| Formula | Symmetry | Functional | Result |
|---|---|---|---|
| WNi3P4 | Pca21, orthorhombic | r2SCAN+rVV10 | cell volume 823.0 Å³; number of formula units Z 8 |
| Pt2CuLi | Fm-3m, cubic | BEEF-vdW | cell volume 220.1 Å³; number of atoms in the cell 16; volume per atom 13.76 Å³ |
| LaLiBi2 | P4/nmm, tetragonal | PET-OMat-S (machine-learned potential) | cell volume 230.4 Å³; number of formula units Z 2 |
| rock-salt indium(III) phosphide | Fm-3m, cubic | PET-MAD-S 1.6 (machine-learned potential) | cell volume 165.7 Å³; number of atoms in the cell 8 |
| SrCa3Ag3Pd | Pmm2 | DFT (r2SCAN) | cell volume (8 atoms) 202.6 Å³ |
| SrLuCuS3 | Cmcm, orthorhombic | r2SCAN+SOC | cell volume (Z = 4) 504.7 Å³ |
| neptunium(V) oxide | P2/c, monoclinic | r2SCAN+U | cell volume 455.3 Å³; number of formula units Z 4; volume per atom 16.26 Å³ |
| NiRuSbO6 | P42nm, tetragonal | r2SCAN+U | cell volume (18 atoms) 194.9 Å³ |
| Pt5CdP | P4/mmm, tetragonal | DFT (r2SCAN) | cell volume 109.9 Å³; number of atoms in the cell 7 |
| LiTlCoS2 | I-4m2 | DFT (r2SCAN) | cell volume 200.4 Å³; number of atoms in the cell 10 |
| Ti2Rh3Sn | P-3m1, trigonal | DFT (r2SCAN) | cell volume (Z = 2) 186.6 Å³; volume per atom 15.55 Å³ |
| MgIn2VF6 | Fm-3m, cubic | r2SCAN+U | cell volume 562.4 Å³; number of formula units Z 4; volume per atom 14.06 Å³ |
| Mg3BeP2O | P4/mmm, tetragonal | TPSS | cell volume 120.9 Å³; number of formula units Z 1 |
| caesium dichloroiodide | R-3m, rhombohedral | DFT (LDA) | cell volume (hexagonal axes, Z = 3) 376.8 Å³ |
| Cd6Se5Te | P3m1 | DFT (r2SCAN) | cell volume 358.6 Å³; number of formula units Z 1 |
| hafnium orthosilicate | Cmmm, orthorhombic | revTPSS | cell volume 122.5 Å³; number of formula units Z 2; volume per atom 10.21 Å³ |